Calculations on Zr8Si3Ge (space group P422) with MACE-MPA-0 (machine-learned potential) yield a unit cell volume of 234.6 Å³ and a number of formula units Z of 1.
Calculations on TaZrCN (space group P4/mmm) with PBE yield a unit cell volume (4 atoms) of 46.81 Å³.
With r²SCAN0, we obtain for ordered Ca₄NSbTe₀.₅Se₀.₅ (space group Amm2) a cell volume V (28 atoms) of 709.4 Å³ and a volume per atom of 25.34 Å³.
Calculations on NiGaSi (space group I4/mmm) with r2SCAN yield a volume of the unit cell (12 atoms) of 166.4 Å³ and a volume per atom of 13.87 Å³.
Calculations on GaInPAs (space group P3m1) with PET-OMAD-S (machine-learned potential) yield a volume of the conventional unit cell of 96.31 Å³ and a number of formula units Z of 1.
With r²SCAN+rVV10, we obtain for AlCuNiTi (space group F4̄3m) a volume of the unit cell (Z = 4) of 204.7 Å³.
With MACE-MPA-0 (machine-learned potential), we obtain for Ba2Cu2Cd2S5 (space group C2/m) a unit-cell volume (22 atoms) of 532.9 Å³.
With r²SCAN+rVV10, we obtain for MoO₅P (space group P4/n) a volume of the unit cell (14 atoms) of 159.2 Å³.
With PBEsol, we obtain for ordered W₀.₂₅Mo₀.₇₅N (space group P6̄m2) a cell volume V (8 atoms) of 79.77 Å³.
Calculations on In₂Pt₅ (space group Cccm) with PBEsol yield a cell volume of 470.3 Å³ and a number of atoms in the cell of 28.
Calculations on InAsSSe₂ (space group P3m1) with rev-vdW-DF2 yield a conventional cell volume (5 atoms) of 117.6 Å³ and a volume per atom of 23.53 Å³.
Calculations on As₂Te₂Se (space group P2₁/m) with MS1 yield a conventional cell volume (10 atoms) of 285.1 Å³ and a volume per atom of 28.51 Å³.